1. MgZn11Ga (C2/m): DFT (r2SCAN) distance to the convex hull 61 meV atom⁻¹, crystal binding energy relative to isolated atoms 1.58 eV atom⁻¹, DOS(EF) 0.24 per eV per atom, band value of the electronic specific heat coefficient 7.5 mJ/(mol K²), volumetric mass density 6.82 g/cc
2. ZnIn8Bi2 (Immm): DFT (r2SCAN) distance to the convex hull 75 meV atom⁻¹, crystal binding energy relative to isolated atoms 2.25 eV atom⁻¹, DOS(EF) 0.44 per eV per atom, band value of the electronic specific heat coefficient 11.6 mJ/(mol K²), volumetric mass density 7.71 g/cc, formation energy with SOC 0.040 eV atom⁻¹
3. Hf5N4 (I4/m): DFT (r2SCAN) distance to the convex hull 43 meV atom⁻¹, crystal binding energy relative to isolated atoms 7.37 eV atom⁻¹, DOS(EF) 0.44 per eV per atom, band value of the electronic specific heat coefficient 9.27 mJ/(mol K²), volumetric mass density 13.62 g/cc, formation energy with SOC -1.700 eV atom⁻¹
4. Ti2Nb3B6 (Cmmm): DFT (r2SCAN) distance to the convex hull 19 meV atom⁻¹, crystal binding energy relative to isolated atoms 6.90 eV atom⁻¹, DOS(EF) 0.20 per eV per atom, band value of the electronic specific heat coefficient 5.1 mJ/(mol K²), volumetric mass density 6.34 g/cc
5. Mg2Rh6C (Fm-3m): DFT (r2SCAN) distance to the convex hull 0.0 meV atom⁻¹, crystal binding energy relative to isolated atoms 5.14 eV atom⁻¹, DOS(EF) 0.61 per eV per atom, band value of the electronic specific heat coefficient 12.96 mJ/(mol K²), volumetric mass density 9.27 g/cc
6. Y3P2S (Immm): DFT (r2SCAN) distance to the convex hull 0.0 meV atom⁻¹, crystal binding energy relative to isolated atoms 5.76 eV atom⁻¹, DOS(EF) 0.24 per eV per atom, band value of the electronic specific heat coefficient 3.36 mJ/(mol K²), volumetric mass density 4.47 g/cc
7. Ba2MgPt4Ge3 (P-4m2): DFT (r2SCAN) distance to the convex hull 97 meV atom⁻¹, crystal binding energy relative to isolated atoms 4.83 eV atom⁻¹, DOS(EF) 0.59 per eV per atom, band value of the electronic specific heat coefficient 14.0 mJ/(mol K²), volumetric mass density 10.18 g/cc, formation energy with SOC -0.790 eV atom⁻¹
8. YCr2Si2C (P4/mmm): DFT (r2SCAN) distance to the convex hull 21 meV atom⁻¹, crystal binding energy relative to isolated atoms 5.13 eV atom⁻¹, DOS(EF) 0.43 per eV per atom, band value of the electronic specific heat coefficient 6.06 mJ/(mol K²), volumetric mass density 5.20 g/cc
9. MgCuAl3 (P21/m): DFT (r2SCAN) distance to the convex hull 75 meV atom⁻¹, crystal binding energy relative to isolated atoms 3.36 eV atom⁻¹, DOS(EF) 0.31 per eV per atom, band value of the electronic specific heat coefficient 3.65 mJ/(mol K²), volumetric mass density 3.50 g/cc
10. MnRuRhGe (F-43m): DFT (r2SCAN) distance to the convex hull 13 meV atom⁻¹, crystal binding energy relative to isolated atoms 5.17 eV atom⁻¹, DOS(EF) 0.33 per eV per atom, band value of the electronic specific heat coefficient 3.12 mJ/(mol K²), volumetric mass density 10.16 g/cc
11. K3PbCu2F9 (P-3m1): DFT (r2SCAN) distance to the convex hull 71 meV atom⁻¹, crystal binding energy relative to isolated atoms 3.84 eV atom⁻¹, DOS(EF) 0.12 per eV per atom, band value of the electronic specific heat coefficient 4.2 mJ/(mol K²), volumetric mass density 4.47 g/cc, formation energy with SOC -2.409 eV atom⁻¹
12. ZnGaAl6 (P4/mmm): DFT (r2SCAN) distance to the convex hull 47 meV atom⁻¹, crystal binding energy relative to isolated atoms 3.19 eV atom⁻¹, DOS(EF) 0.32 per eV per atom, band value of the electronic specific heat coefficient 5.92 mJ/(mol K²), volumetric mass density 3.89 g/cc
13. Sr2Pt4In3 (Cmce): DFT (r2SCAN) distance to the convex hull 30 meV atom⁻¹, crystal binding energy relative to isolated atoms 4.53 eV atom⁻¹, DOS(EF) 0.38 per eV per atom, band value of the electronic specific heat coefficient 8.10 mJ/(mol K²), volumetric mass density 11.11 g/cc, formation energy with SOC -0.767 eV atom⁻¹
14. TaNi9Si2 (P4/mmm): DFT (r2SCAN) distance to the convex hull 14 meV atom⁻¹, crystal binding energy relative to isolated atoms 5.32 eV atom⁻¹, DOS(EF) 0.30 per eV per atom, band value of the electronic specific heat coefficient 8.6 mJ/(mol K²), volumetric mass density 9.67 g/cc, formation energy with SOC -0.393 eV atom⁻¹
15. Th2Pt3CuAl4 (P-4m2): DFT (r2SCAN) distance to the convex hull 10 meV atom⁻¹, crystal binding energy relative to isolated atoms 5.74 eV atom⁻¹, DOS(EF) 0.59 per eV per atom, band value of the electronic specific heat coefficient 14.0 mJ/(mol K²), volumetric mass density 10.77 g/cc, formation energy with SOC -1.027 eV atom⁻¹
16. Li2CuRhO4 (P2/m): r2SCAN+U distance to the convex hull 26 meV atom⁻¹, DOS(EF) 0.32 per eV per atom, band value of the electronic specific heat coefficient 5.92 mJ/(mol K²), volumetric mass density 5.46 g/cc
17. Sc3Pd3Al2 (P6_3/mcm): DFT (r2SCAN) distance to the convex hull 44 meV atom⁻¹, crystal binding energy relative to isolated atoms 4.80 eV atom⁻¹, DOS(EF) 0.65 per eV per atom, band value of the electronic specific heat coefficient 12.24 mJ/(mol K²), volumetric mass density 5.99 g/cc
18. CaLaBiFeO6 (Pc): r2SCAN+U distance to the convex hull 85 meV atom⁻¹, DOS(EF) 0.07 per eV per atom, band value of the electronic specific heat coefficient 1.5 mJ/(mol K²), volumetric mass density 6.69 g/cc, formation energy with SOC -2.344 eV atom⁻¹
19. V3GaC2 (P6_3/mmc): DFT (r2SCAN) distance to the convex hull 0.0 meV atom⁻¹, crystal binding energy relative to isolated atoms 5.95 eV atom⁻¹, DOS(EF) 0.57 per eV per atom, band value of the electronic specific heat coefficient 8.10 mJ/(mol K²), volumetric mass density 6.31 g/cc
20. Sc2PtSi (Amm2): DFT (r2SCAN) distance to the convex hull 12 meV atom⁻¹, crystal binding energy relative to isolated atoms 5.69 eV atom⁻¹, DOS(EF) 0.45 per eV per atom, band value of the electronic specific heat coefficient 4.28 mJ/(mol K²), volumetric mass density 6.99 g/cc, formation energy with SOC -1.085 eV atom⁻¹
21. Y6C2TeSe3 (C2/m): DFT (r2SCAN) distance to the convex hull 44 meV atom⁻¹, crystal binding energy relative to isolated atoms 5.66 eV atom⁻¹, DOS(EF) 0.36 per eV per atom, band value of the electronic specific heat coefficient 10.2 mJ/(mol K²), volumetric mass density 5.67 g/cc, formation energy with SOC -1.508 eV atom⁻¹
22. YCoGa6 (P4/mmm): DFT (r2SCAN) distance to the convex hull 38 meV atom⁻¹, crystal binding energy relative to isolated atoms 3.59 eV atom⁻¹, DOS(EF) 0.32 per eV per atom, band value of the electronic specific heat coefficient 6.00 mJ/(mol K²), volumetric mass density 6.85 g/cc
23. V12NiAl3 (Pmmm): DFT (r2SCAN) distance to the convex hull 80 meV atom⁻¹, crystal binding energy relative to isolated atoms 4.64 eV atom⁻¹, DOS(EF) 1.19 per eV per atom, band value of the electronic specific heat coefficient 45.0 mJ/(mol K²), volumetric mass density 5.84 g/cc
24. La3Ru2 (R-3c): DFT (r2SCAN) distance to the convex hull 87 meV atom⁻¹, crystal binding energy relative to isolated atoms 5.08 eV atom⁻¹, DOS(EF) 0.44 per eV per atom, band value of the electronic specific heat coefficient 5.15 mJ/(mol K²), volumetric mass density 7.20 g/cc